Simulation summary

compound & symmetry & system & method & remark & result \\
\hline
Ni-Ag-In compound Ni$_{2}$AgIn$_{2}$ & - & (0001)-oriented slab, ≈10-Å-thick layer with the outermost In substituted by Al, indices in the ordered crystal's lattice basis & PBEsol & - & computed band gap 0.0 eV \\
Mg$_{4}$HgS$_{5}$ (magnesium mercury sulfide) & No. 160 & N incorporated on the S sublattice, 3a site (0, 0, 0.15), most favorable growth conditions for the defect & r2SCAN with HSE06 band edges & further charges may be stable & defect formation energy at mid-gap 3.45 eV \\
Na$_{3}$Ca$_{2}$PaS$_{6}$ (sodium calcium protactinium sulfide) & No. 12 & - & r2SCAN + spin-orbit coupling & - & spin splitting of the valence band 0.00 meV; VB spin-splitting coefficient α 0.00 eV Å; conduction-band spin splitting Δ$_{c}$ 0.00 meV; k-linear conduction-band spin-splitting coefficient 0.00 eV Å \\
Pd-In compound PdIn$_{2}$ & No. 140 & - & r2SCAN & - & worst-axis ρ$_{0λ}$ 13.2 ×10⁻¹⁶ Ω m² \\